Computed values

Crystal; Symmetry; System; Theory; Remark; Result
La6N5; C2/m; -; r2SCAN+rVV10; -; bulk modulus 94 GPa
amorphous Al0.7Ta0.3O1.54N0.17/GaN; -; -; r2SCAN with hybrid band edges; "a learned potential made the glass; this method failed a lab check: barrier for electrons"; CBO (Al0.7Ta0.3O1.54N0.17 minus GaN) 1.836 eV
WMgO4; P2/c; 300 K; r²SCAN; -; "κL 6.5 W/mK; lattice thermal conductivity κ_pure of isotopically pure material 6.6 W/mK; phonon thermal conductivity κph in grains of size 100 nm 4.5 W/mK; lattice component of thermal diffusivity 2.7 mm²/s; isochoric volumetric heat capacity 2.45 MJ/(m³ K); specific-heat-weighted anharmonic phonon linewidth in percent of frequency 1.9"
AlGa2Mn3; Cmmm; -; r²SCAN; -; bulk modulus 100 GPa
Sn2Zr4CN; P-3m1; -; r²SCAN; -; electronic DOS at the Fermi energy 0.35 per eV per atom
Ti2Ba2O5; Pmmm; -; r2SCAN+U; -; "imaginary part of the interband dielectric function at 3 eV 0.58; imaginary part of the interband dielectric function at 5 eV 5.0"
RhAuF5; C2/c; -; r²SCAN; -; "principal component of the electric field gradient at the rhodium site 4.83 ×10²¹ V/m²; asymmetry parameter of the electric field gradient at Rh 0.52"
GaNaGe2O6; C2/c; -; r²SCAN; -; highest polar LO phonon frequency 951 1/cm
AuYCaSi3; Fmmm; -; r²SCAN; -; "Ca-3d N(EF) per eV per Ca atom 0.36; Y-4d N(EF) per eV per Y atom 0.99; Au-5d N(EF) per eV per Au atom 0.092; Si-3p N(EF) per eV per Si atom 0.17"
RaHg5; P6/mmm; -; r²SCAN; -; "spectral width of the hyperbolic regime 0.00 eV; ⟨ε2^inter⟩ (800–2500 nm) 26"
ordered Cs0.5Li0.5AgBr2; I222; -; r2SCAN+rVV10; -; energy spacing of the two uppermost valence bands 1.30 eV
ordered Hg0.25Zn0.75S0.75Te0.25 (11-20) surface; P3m1; 8.0-Å-thick slab; r2SCAN+SOC; doubtful: it includes the strain energy of another functional's geometry; surface energy 0.22 J/m²